{"formula": "SnSiSe3", "sg": "P21/c", "case": "Se on Si's site, in the growth that favours it most", "xc": "r²SCAN+rVV10 with HSE06 band edges", "remark": "further charges may be stable", "formation energy for EF in the middle of the band gap [eV]": 2.18}
{"formula": "orthorhombic BaZn₂Si₂O₇", "sg": "Cmcm", "case": "Zn on the Ba site (Zn_Ba), in the growth environment that most promotes this defect", "xc": "r²SCAN with HSE06 band edges", "formation energy for EF in the middle of the band gap [eV]": 1.68}
{"formula": "trigonal BaMg₅Bi₄", "sg": "P-3m1", "case": "Li-for-Mg substitution (Li_Mg), 1b site (0, 0, 0.5), under growth conditions most favorable to the defect", "xc": "r²SCAN+rVV10 with HSE06 band edges", "formation energy for EF in the middle of the band gap [eV]": 0.14}
{"formula": "devitrite (Na₂Ca₃Si₆O₁₆)", "case": "La-for-Ca substitution (La_Ca), 2i site at (0.4, 0.65, 0.98), under the growth conditions most favorable for the defect", "xc": "r²SCAN with HSE06 band edges", "remark": "further charges may be stable", "formation energy for EF in the middle of the band gap [eV]": -0.84}